Crystal	Symmetry	System	Theory	Remark	Result	lab value
Li2NbVSe4	P-6m2	-	r2SCAN meta-GGA	-	lowest optical phonon at the zone centre (negative if imaginary) 48.12 cm⁻¹	-
YLi2RbCl6	R-3	Y_i^{×} defect, 40-atom cell	optPBE-vdW	-	net spin moment of the cell 1 μB; largest spin moment on one atom 0.284 μB	-
ZnMgLa2S5	Cmc2_1	p-type carriers	HSE06 + SOC	-	highest power factor over relaxation time (300 K) 6.9 ×10¹⁰ W/(m K² s); highest power factor over relaxation time (600 K) 17 ×10¹⁰ W/(m K² s)	-
C2ZnN2Te2	C2/m	at 0.5 GPa	r²SCAN+D3(BJ)	-	calculated smallest direct gap 1.657 eV	-
Mn2MgCuBa2F14	P-1	-	r²SCAN+U	-	hole mass (along a) 7.0 m_e	-
RuMoNb14	Cmmm	-	r2SCAN meta-GGA	-	colour CIELAB (L*) 82; colour CIELAB (a*) 0.00; colour CIELAB (b*) 3; colour CIELAB (C*) 3	-
Sc3Rh2Ga4	C2/m	-	r2SCAN meta-GGA	-	elastic constant (C11) 180 GPa; elastic constant (C12) 66.9 GPa; elastic constant (C13) 81.1 GPa; elastic constant (C22) 207 GPa; elastic constant (C23) 106 GPa; elastic constant (C33) 161 GPa	-
beta-silicon nitride	-	(C_Si–B_Si) defect complex	r2SCAN meta-GGA	-	binding energy (positive if they attract) (B_Si(0) + C_Si(+1) → B_Si–C_Si(+1)) 0.59 eV; binding energy (positive if they attract) (B_Si(0) + C_Si(0) → B_Si–C_Si(0)) 0.55 eV; binding energy (positive if they attract) (B_Si(-1) + C_Si(0) → B_Si–C_Si(-1)) -0.04 eV; binding energy (positive if they attract) (B_Si(-1) + C_Si(-1) → B_Si–C_Si(-2)) -0.16 eV; binding energy (positive if they attract) (B_Si(-1) + C_Si(-2) → B_Si–C_Si(-3)) -0.76 eV	-
WMnMg2O6	R3	-	r²SCAN+U	-	mean phonon frequency (Mg) 321 cm-1; mean phonon frequency (Mn) 198 cm-1; mean phonon frequency (W) 190 cm-1; mean phonon frequency (O) 455 cm-1	-
chalcopyrite cadmium silicon arsenide	I-42d	-	GW (G0W0 from r²SCAN)	-	calculated least direct gap 1.49 eV; quasiparticle weight at valence top 0.77; quasiparticle weight at conduction bottom 0.78; calculated band gap with spin-orbit coupling 1.45 eV; calculated least direct gap with spin-orbit coupling 1.45 eV	band gap 1.6 eV (chalcopyrite, 298 K), band gap 1.6 eV
Cu5LiB12O24	I-4	-	r2SCAN meta-GGA	-	volume 8.8 Å³/atom	-
Np2YLi3Se6	C2/m	-	r2SCAN meta-GGA	-	effective density of valence states at 300 K 5.9e+19 per cm³; distance to the next valence band of its spin 0.00 eV; distance to the valence top of the other spin 1.54 eV	-
cubic yttria	Ia-3	(Si_Y–F_O) defect complex	HSE06 hybrid DFT	shallow levels aren't counted	highest stable charge 3 e; lowest stable charge -2 e	-
Pt0.857Mo0.143S2	P-3m1	random alloy	r²SCAN+rVV10	-	formation energy -0.45 eV/atom	-
C5H14AsNO4	P21	-	r²SCAN+rVV10	-	electron effective mass 1.20 m_e	-
germanium/AlP0.3125As0.6875 interface, (110) orientation, at the in-plane lattice constant of Ge	-	-	HSE06 + SOC	this method failed a lab check: barrier for electrons	electron barrier from the first layer into the second -0.090 eV	-
Sc8NSe4S3	R-3m	-	r2SCAN meta-GGA	-	electrons per atom (filled shells, S 3p) 4.7; band centre from the Fermi level (filled shells, S 3p) -5.81 eV	-
nickel dioxide (NiO2)	-	nanosheet, two layers, turned 180°, O over Ni	rVV10	-	binding energy of the two layers 0.389 J/m²	-
RbIrS2	R3m	-	PET-OMat-S (machine-learned potential)	-	lowest optical phonon at the zone centre (negative if imaginary) 72.91 cm⁻¹	-
Ir2VLuSb2	I-42d	-	HSE06 hybrid DFT	-	calculated band gap 1.50 eV	-
Pd4CaSi3	P4/mmm	-	r2SCAN meta-GGA	-	bulk modulus 134 GPa	-
RhYCa2Sr	P4/mmm	-	r2SCAN meta-GGA	-	energy above hull 95 meV/atom; cohesive energy 3.36 eV/atom; density 3.40 g/cm³	-
GaBiSr2S5	Cmc2_1	-	r²SCAN+rVV10 and r²SCAN	-	elastic constant (C11) 109 GPa; elastic constant (C12) 32.4 GPa; elastic constant (C13) 35.2 GPa; elastic constant (C22) 71.3 GPa; elastic constant (C23) 41.2 GPa; elastic constant (C33) 69.7 GPa	-
PtSeS	C2/m	-	r²SCAN+rVV10 and r²SCAN	-	hole Frohlich coupling 0.118; hole polaron binding 3.7 meV; mean longitudinal polar phonon 31 meV	-